Calculated properties

- Y2WN4 [Fddd], on the lattice of La2WN4: r2SCAN+D3(BJ) (remark: without LO-TO splitting) highest-frequency Γ mode without LO–TO splitting 877 cm-1